Simulation summary

| Formula | Symmetry | System | Functional | Remark | Result | experiment |
|---|---|---|---|---|---|---|
| YBi<sub>2</sub>Cu<sub>2</sub>O<sub>4</sub>Se<sub>2</sub> | I4/mmm, tetragonal | - | r²SCAN | - | main component V<sub>zz</sub> of the EFG tensor at Y -2.29 ×10²¹ V/m²; (V<sub>xx</sub> − V<sub>yy</sub>)/V<sub>zz</sub> at the Y site 0.00; main component V<sub>zz</sub> of the EFG tensor at Bi -24.3 ×10²¹ V/m²; (V<sub>xx</sub> − V<sub>yy</sub>)/V<sub>zz</sub> at the Bi site 0.00; absolute value of eQV_zz/h at the bismuth nucleus 248 MHz; highest Bi NQR frequency 41.4 MHz | - |
| iridium tetrafluoride | Fdd2, orthorhombic | - | r²SCAN | - | highest phonon frequency ω<sub>max</sub> 703 cm^-1; highest longitudinal-optic mode frequency at the Brillouin zone centre 703 cm^-1; centroid of the phonon DOS 314 cm^-1; T<sub>D</sub> derived from the average phonon frequency 602 K; width of the largest phonon bandgap 98 cm^-1; zero-point vibrational energy (ZPVE) 58.4 meV/atom | - |
| (NO)F·3HF | Cc, monoclinic | - | HSE | - | calculated lowest direct bandgap 5.70 eV | - |
| Zr<sub>2</sub>ZnN | C2/m, monoclinic | - | optPBE-vdW | - | V/N 16 Å³ per atom | - |
| Cs<sub>2</sub>NaTlF<sub>6</sub> | Fm-3m, cubic | at T = 300 K | r²SCAN | - | median mean free path of heat carriers 12 nm; median heat-carrier speed 1.8 km/s; median τ of heat-carrying phonons 6.0 ps | - |
| Ba2NdCu2NbO8 | P4/mmm | - | r2SCAN shifted to the HSE06 gap | 4f levels left out | calculated absorption threshold measured from the band-gap energy 0.50 eV; E<sub>onset</sub> (direct absorption, α = 10/μm) 2.87 eV; linear absorption coefficient (direct transitions, 589 nm) 0.00 per μm; limiting efficiency of a 0.5-micrometre-thick solar cell based on the direct absorption spectrum 5.6 % | - |
| Cu3Au-type MnNi<sub>3</sub> | - | +0.8% biaxial strain parallel to (001) | TM | - | calculated band gap 0.0 eV | unstrained MnNi3 (ordered fcc, Pm-3m): band gap 0 eV (metallic, no gap) |
| SrScGa<sub>4</sub> | P6/mmm, hexagonal | - | r²SCAN | - | ε<sub>2</sub> at 0.5 eV excluding the intraband (Drude) term 17; ε<sub>2</sub> at 0.75 eV excluding the intraband (Drude) term 31; ε<sub>2</sub> at 1 eV excluding the intraband (Drude) term 22; ε<sub>2</sub> at 1.25 eV excluding the intraband (Drude) term 15; ε<sub>2</sub> at 1.5 eV excluding the intraband (Drude) term 20; ε<sub>2</sub> at 2 eV excluding the intraband (Drude) term 18 | - |
| Sr<sub>3</sub>CeTh<sub>2</sub>As<sub>6</sub> | C2/m, monoclinic | - | r2SCAN+rVV10 | - | E_above_hull 1 meV/atom; cohesive energy of the solid 5.02 eV per atom; mass density 6.28 g/cm3; energy of formation including the spin-orbit interaction -1.583 eV per atom | - |
| alpha-silicon nitride | - | Al at an interstitial site (Al<sub>i</sub>) | HSE | further charges may be stable | (3+/2+) defect level above the top of the valence band 1.84 eV; (3+/2+) defect level below the bottom of the conduction band 4.30 eV; (2+/+) defect level above the top of the valence band 2.37 eV; (2+/+) defect level below the bottom of the conduction band 3.76 eV | - |
| Sc2HfSe4 | Cmmm | - | r²SCAN | - | ρ<sub>ph</sub>(300 K) along the best-conducting direction (r2SCAN) 45.11 μΩ·cm; resistivity anisotropy ρ<sub>max</sub>/ρ<sub>min</sub> (r2SCAN) 1.73; ρ<sub>ph</sub>(77 K) from Ziman's formula with r2SCAN 12.22 μΩ·cm; r2SCAN phonon-limited TCR at 300 K 0.349 % per K; Drude momentum relaxation time at T = 300 K calculated with r²SCAN 4.8 fs; intraband plasma energy at the r2SCAN level 4.04 eV | - |
| calcium thiogallate | I4/m, tetragonal | - | GGA-PBEsol | - | electron effective mass m* 0.56 m₀ | - |